First-principles data

r²SCAN+rVV10 predicts that amorphous C34Si30N19H17 at 2.119 g/cm³ (remark: a learned potential made the glass; this method failed its lab check; its conductivities tend to be low) has a harmonic Allen-Feldman heat conductivity at 300 K of 0.822 W/(m K) and a thermal diffusivity at 300 K of 0.472 mm²/s. r²SCAN predicts that Co₂MnGe (P4/mmm, No. 123) has an average partial charge on cobalt by Bader partitioning of -0.28 e, an average partial charge on manganese by Bader partitioning of 0.57 e and an average partial charge on germanium by Bader partitioning of -0.02 e.